| formula | space group | case | functional | result |
|---|---|---|---|---|
| SrRuO$_3$ (101) (Pnma)/TbAs (100) (Fm$\bar{3}$m) stack | - | - | r2SCAN+rVV10 | interface separation energy 3.32 J/m^2; shortest distance across the interface 2.22 Å; Φ(SrRuO$_3$) − Φ(TbAs) 1.04 eV |
| InCdRbCl$_6$ | #149 | (11$\bar{2}$0) surface plane, 10.0 Å thick film | PET-OMAD-S+D3(BJ) (machine-learned potential) | surface energy per unit area 0.31 J/m^2 |
| NiGaCr4S8 | F-43m | - | DFT-r2SCAN | calculated E$_g$ (direct) 0.69 eV |
| Ir$_3$Nb | #221 | $\mathrm{Rh_{Ir}}$ center, substitution level 1/24 | DFT-PBEsol | substitutional energy 0.09 eV |